Computed values

KAsF6 (potassium hexafluoroarsenate(V)) (space group R-3, no. 148) | r2SCAN meta-GGA | STH binding energy 1.55 eV | depth of the hole polaron level 3.99 eV